r2SCAN predicts that FeRhPd (space group I4mm) has a plasma frequency of 5.90 eV, an rms electron group velocity at E_F of 5.76 ×10⁵ m/s, a λ × ρ_0 of 9.23 ×10⁻¹⁶ Ω m², a min. plasma freq. of 4.88 eV, a maximum plasma frequency of 6.35 eV and a resistivity scaling figure of merit ρλ for the best axis of 7.60 ×10⁻¹⁶ Ω m². r²SCAN with spin–orbit coupling gives conduction electrons in Cu3PSSe3 (space group Cm) (remark: The undoped crystal's own electrons and holes change the coefficient by 10 μV/K or more up to 10¹⁸ per cm³ at 600 K and up to 10¹⁹ at 900 K, and the second set's often at heavier doping and lower temperature too. Those values hang on the gap, and on giving electrons and holes the same relaxation time. r2SCAN usually makes a gap too narrow. HSE06 gives these bands a gap of 1.10 eV) a peak τ-scaled power factor σS²/τ at 300 K under the constraint abs(S) ≥ 100 μV K⁻¹ of 4.9 ×10¹⁰ W/(m K² s) and a peak τ-scaled power factor σS²/τ at 600 K under the constraint abs(S) ≥ 100 μV K⁻¹ of 17 ×10¹⁰ W/(m K² s). r²SCAN+rVV10 with HSE06 band edges gives an arsenic-on-lithium antisite (As_Li) in AsKLi2Se4 (space group I-42m) (growth conditions giving the lowest defect formation energy) (remark: further charges may be stable) a defect formation energy E^f for a mid-gap Fermi level of 1.49 eV. r2SCAN gives the scandium zirconium cobalt boride Sc2ZrCo5B2 (space group P4/mbm) a magnetic moment at the Sc site of -0.03 Bohr magnetons. r2SCAN predicts that InHf4N2S (space group P-6m2) has a computed band gap with SOC of 0.00 eV. r²SCANh gives Al6Cu7Mg16Se32Tl3 (space group P-42m) a computed band gap with SOC of 1.59 eV, a volumetric mass density of 4.30 g/cm^3 and a decomposition energy (negative if stable) of 46 meV atom⁻¹. r2SCAN predicts that the hafnium gold indium nitride Hf4AuInN2 (space group P-6m2) has a heat of formation of -1.17 eV per atom. r²SCAN+rVV10 shifted to the HSE06 gap gives the barium gallium antimonide BaGaSb3 (space group Cc) a computed absorption onset relative to the band gap of 0.13 eV, an absorption threshold for vertical transitions at α = 10 μm⁻¹ of 1.50 eV, an α at 589 nm (direct transitions only) of 47 per μm and a theoretical maximum power conversion efficiency of a 0.5 μm thick solar cell from direct absorption of 29.4 %. r2SCAN gives the sodium thorium sulfide NaTh2S3 (space group P63/mmc) a largest local moment of 0.16 Bohr magnetons, a J_s of 0.00 T, a magnitude of the spin polarisation P at the Fermi energy of 0.00 % and an energetic preference for ferromagnetism over the lowest-lying alternative ordering of -4 meV per magnetic atom. PBEsol+DMFT gives Cr2MoVN4 (space group P-6m2) (-1.5% biaxial strain in the (0001) plane) a largest local d moment surviving at long times in the paramagnet of 0.492 Bohr magnetons, an instantaneous d-shell moment (maximum over sites) of 1.927 Bohr magnetons and an effective mass enhancement of 1.522. r²SCAN+rVV10 predicts that a (11-1)-oriented surface of lanthanum copper telluride LaCuTe2 (space group P21/c) has a surface energy σ of 0.47 J/m2. r²SCAN+rVV10 gives the potassium manganese sulfide K2MnS2 (space group Ibam) a ratio of bulk to shear moduli (K/G) of 2.48, a longitudinal sound velocity of 4.32 km/s, a shear wave velocity of 2.21 km/s, an average speed of sound of 2.48 km/s, a Θ_D of 249 K and a κ_min of 0.55 W/(m·K). r2SCAN predicts that the Zn-Ga-Al compound Zn3Ga12Al (space group P-1) has a DOS at the Fermi level of 0.30 per eV per atom. CAM-B3LYP predicts that iron monoxide (FeO) (space group Fm-3m) (geometry optimized at the r²SCAN+U level) has a computed smallest direct gap of 6.29 eV. r2SCAN predicts that ZnSnO3 (space group R-3c) (remark: has imaginary modes; without LO-TO splitting) has a highest Γ-point phonon frequency of 703 cm⁻¹. r2SCAN gives the copper zirconium nitride CuZr2N3 (space group R3m) a modulus of rigidity of 79 GPa and a Young's modulus of elasticity of 209 GPa. r²SCAN+rVV10 with HSE06 band edges gives a missing potassium atom (V_K) in AgAs3K2Se6 (space group P21/c) (at (0.08, 0.12, 0.24), Wyckoff 4e, for the growth condition that minimizes the defect's E_f) a defect formation energy E^f for a mid-gap Fermi level of 0.39 eV. sX-LDA predicts that Hf2SSe5V (space group P3m1) has a largest atomic spin magnetic moment of 2.130 Bohr magnetons. r²SCAN+rVV10 gives the copper magnesium gallium sulfide CuMg2GaS4 (space group I-42m) a magnetic moment per atom of 0.00 μB/atom. r²SCAN+SOC gives Zr2GaP (space group R-3m) a volume of 19.4 Å3/atom. r2SCAN predicts that the copper tantalum vanadium sulfide CuTaVS4 (space group Imma) has a mean net atomic charge of Cu from Bader analysis of 0.61 e, a mean net atomic charge of Ta from Bader analysis of 2.10 e, a mean net atomic charge of V from Bader analysis of 1.44 e and a mean net atomic charge of S from Bader analysis of -1.04 e. PBEsol gives the magnesium gallium aluminum oxide Mg2Ga3AlO8 (space group R3m) a bulk modulus K of 180 GPa. r2SCAN predicts that the strontium magnesium rhodium arsenide Sr2MgRh3As4 (space group P-4m2) has a Sr-site V_zz of -1.26 ×10²¹ V/m², a (V_xx − V_yy)/V_zz at the Sr site of 0.52, an absolute value of the nuclear quadrupole coupling constant of strontium of 9.27 MHz, a highest zero-field quadrupole resonance frequency of the Sr nuclei of 1.51 MHz, a Mg-site V_zz of 0.26 ×10²¹ V/m² and a (V_xx − V_yy)/V_zz at the Mg site of 0.00. Boltzmann equation in r²SCAN, with Sb's mass set to 31 predicts that LiBaSb (space group P63/mmc) (temperature: 300, mass of: Sb, mass: 31.0) has an off-diagonal share of the phonon thermal conductivity at 300 K from r2SCAN Boltzmann transport with one atomic species assigned a different mass of 1.41 %, a relative weight of four-phonon processes in the scattering of heat-conducting phonons at 300 K after changing the mass of one atomic species (r2SCAN Boltzmann transport) of 10.0 %, a κ-weighted median phonon MFP at 300 K with mass substitution on one element (Boltzmann transport, r2SCAN meta-GGA) of 73.4 nm, a κ_L along a at 300 K (BTE, r2SCAN, one element's mass modified) of 4.07 W/(m·K), a b-axis lattice thermal conductivity at 300 K (BTE, r2SCAN) with the atomic mass of one element changed of 4.07 W/(m·K) and a r²SCAN Boltzmann transport lattice thermal conductivity κ_lat along c at 300 K with an artificial mass for one element of 3.07 W/(m·K). B3LYP predicts that Ruddlesden-Popper Sr2TiO4 (space group I4/mmm) has a heat of formation of -3.33 eV per atom. Measurements on Sr2TiO4 (I4/mmm) find a formation enthalpy of -2287.8 kJ/mol (tetragonal, 298 K). r2SCAN gives the Zr-Ir-Sn compound Zr6IrSn2 (space group P-62m) a resistivity–mean free path product along the worst axis of 29.4 ×10⁻¹⁶ Ω m². r2SCAN predicts that the niobium zinc nitride Nb6Zn6N (space group Fd-3m) has a modulus of rigidity of 110 GPa, a Young's modulus of elasticity of 272 GPa, a Poisson coefficient of 0.24, a volumetric mass density of 8.44 g/cm^3, a B of 174 GPa and a universal anisotropy of 0.00. r2SCAN predicts that the calcium hafnium selenide Ca3Hf2Se7 (space group I4/mmm) has a volume of 27.4 Å3/atom. r2SCAN gives monoclinic ReO2 (space group P21/c) a bulk modulus K of 230 GPa. r2SCAN predicts that Ag2Al (space group Cm) has a CIE 1976 lightness of 86, a CIELAB red-green coordinate a* of -2, a CIELAB yellow-blue coordinate b* of 2 and a metric chroma C*_ab of 3. r²SCAN with HSE06 band edges gives a zirconium dopant on a scandium site (Zr_Sc) in scandium orthoniobate (ScNbO4) (space group Pnc2) (remark: further charges may be stable) an E(1+/0) - E_VBM of 4.17 eV and an E_CBM - E(1+/0) of 0.75 eV. r2SCAN predicts that the Au-Bi compound Au3Bi (space group R-3m) has a number of electrons in occupied 5d states per Au atom of 9.7, a band center ε_5d − E_F of occupied Au states of -4.30 eV, a number of electrons in occupied 6s states per Bi atom of 2.0, a band center ε_6s − E_F of occupied Bi states of -10.99 eV, a number of electrons in occupied 6p states per Bi atom of 3.1 and a band center ε_6p − E_F of occupied Bi states of -3.17 eV.